DFT results

[r2SCAN+rVV10] BaAl2Se4 in I422: unit cell volume = 398.9 Å³, number of atoms in the cell = 14
[r2SCAN+SOC] S1 Se2 Te3 Zn6 in P31m: unit cell volume = 300.8 Å³, number of atoms in the cell = 12
[GGA-PBEsol] Ba2 Ir1 Se6 Zn1 in Fm-3m: unit cell volume (Z = 4) = 996.0 Å³
[rVV10] As1 Bi1 Se1 Te2 in P2/m: unit cell volume (10 atoms) = 311.6 Å³, volume per atom = 31.16 Å³
[GGA-PBEsol] Al6 Ru1 Zn2 in P-62m: unit cell volume = 136.7 Å³, number of formula units Z = 1, volume per atom = 15.19 Å³
[r2SCAN+rVV10] cubic thallium(I) iodide: unit cell volume (2 atoms) = 73.34 Å³
[rVV10] HfSe3 in P21/m: unit cell volume = 195.4 Å³, number of atoms in the cell = 8
[LDA] Hf1 Ni1 Rh2 in P4/mmm: unit cell volume (Z = 1) = 54.76 Å³, volume per atom = 13.69 Å³
[SevenNet-l3i5 (machine-learned potential)] CuPt-ordered InGaP2 in R3m: unit cell volume (hexagonal axes) = 282.9 Å³, number of atoms in the cell = 12
[optB88-vdW] Pb3 Te5 Zn2 in R3m: unit cell volume (hexagonal axes) = 1051 Å³, number of formula units Z = 3
[GGA-PBEsol] WMo in P21/m: unit cell volume (4 atoms) = 62.05 Å³
[LDA] RbVCl6 in C2/m: unit cell volume (16 atoms) = 402.4 Å³
[r²SCAN] NaSnF3 (sodium trifluorostannate) in Pnma: unit cell volume = 310.4 Å³, number of atoms in the cell = 20
[HSE12s] Fe2 Ga1 Ni2 in R-3m (remark: doubtful): unit cell volume (hexagonal axes) = 187.2 Å³, number of formula units Z = 3
[GGA-PBE] Ge1 I2 La2 in P-3m1: unit cell volume = 206.6 Å³, number of formula units Z = 1, volume per atom = 41.33 Å³
[r2SCAN+rVV10] Mn1 Pd1 Pt4 in C2/m (remark: not the ground state): unit cell volume = 178.9 Å³, number of formula units Z = 2
[r²SCAN] Ho2Mn12P7 in P-6: unit cell volume = 293.8 Å³, number of formula units Z = 1
[SG4] Al2 O9 Sr3 Ti1 in P-3m1: unit cell volume (Z = 1) = 168.0 Å³
[PET-OMat-S+D3(BJ) (machine-learned potential)] C2 Na2 Pd1 in P-3m1: unit cell volume = 87.75 Å³, number of formula units Z = 1
[HSE] Hf3Ta2C3N2 in I4/mmm: unit cell volume = 230.6 Å³, number of atoms in the cell = 20
[PET-OMAD-S (machine-learned potential)] zirconium carbosulfide MAX phase: unit cell volume (Z = 2) = 120.2 Å³
[r²SCAN] C2 Ni1 Y1 in Amm2: unit cell volume = 96.88 Å³, number of formula units Z = 2
[GGA-PBEsol] Co1 Ir1 Mo1 W1 in Pmmm: unit cell volume (Z = 1) = 54.72 Å³, volume per atom = 13.68 Å³
[r2SCAN+D3(BJ)] Mo2 S2 Se2 Te2 W1 in P3m1: unit cell volume (9 atoms) = 195.2 Å³